ThGeO4 (I41/amd) was studied in r2SCAN, where its unit cell volume equals 345.4 Å³, its number of atoms in the cell equals 24 and its volume per atom equals 14.39 Å³.

halite (common salt) was studied in PET-OMAD-S (machine-learned potential), where its conventional cell volume (8 atoms) equals 176.6 Å³.

HfMnNi₆ (Fm-3m) was studied in r2SCAN, where its conventional cell volume equals 382.4 Å³ and its number of atoms in the cell equals 32.

RbNb4O6 (P4/mmm) was studied in r2SCAN, where its unit cell volume equals 143.9 Å³ and its number of atoms in the cell equals 11.

Within optB86b-vdW, TaN (P63/mmc) is found to have a volume of the unit cell (Z = 2) of 43.19 Å³.

MoPb₂ (P6₂22) was studied in EAM (force field), where its volume of the unit cell equals 229.2 Å³ and its number of atoms in the cell equals 9.

ditantalum carbide (I4/mcm) was studied in MACE-MPA-0 (machine-learned potential), where its cell volume V (12 atoms) equals 156.2 Å³.

Within r2SCAN+rVV10, AuCsSe₃ (C2/c) is found to have a conventional cell volume (20 atoms) of 620.8 Å³.

Ca₃Hf₃O₁₂Y₂ (P1) was studied in r2SCAN, where its cell volume V (20 atoms) equals 261.0 Å³ and its volume per atom equals 13.05 Å³.

Within PET-MAD-S 1.6+D3(BJ) (machine-learned potential), CdHg₄MgSe₄Te₆Zn₄ (P1) is found to have a volume of the unit cell of 587.0 Å³, a number of formula units Z of 1 and a volume per atom of 29.35 Å³.

ZrScN2 (P4/mmm) was studied in MACE-MPA-0 (machine-learned potential), where its volume of the conventional unit cell (Z = 1) equals 47.24 Å³ and its volume per atom equals 11.81 Å³.

Within HSE06, AgAlCo₂ (P3m1) is found to have a conventional cell volume (Z = 1) of 57.33 Å³.

As₂O₈SrZn₂ (P2₁/c) was studied in r2SCAN, where its unit cell volume equals 777.4 Å³ and its number of formula units Z equals 4.

Within r2SCANh, CaBi4Nb2O11Te (Pmc21) is found to have a unit cell volume (38 atoms) of 575.7 Å³.

Li4Co7O16 (P21) was studied in PBEsol, where its volume of the unit cell equals 508.9 Å³, its number of formula units Z equals 2 and its volume per atom equals 9.424 Å³.

Within PBEsol, BrF₆Na (R-3) is found to have a cell volume V (hexagonal axes, 24 atoms) of 323.9 Å³ and a volume per atom of 13.49 Å³.